Calculated properties

Formula, Space group, Method, Principal EFG component Vzz at the Sr site [×10²¹ V/m²], Quadrupole asymmetry parameter for strontium, Sr quadrupolar coupling constant CQ (absolute value) [MHz], Highest-frequency Sr NQR line [MHz]
SrMg3Zn2 intermetallic, "C2/m, monoclinic", DFT (r2SCAN), 1.86, 0.61, 13.7, 2.22